## Cd4SSe3 [Cm]
Stillinger-Weber (force field) results
minimum optical phonon frequency ω_min at the Γ point (imaginary modes negative): 77.65 cm^-1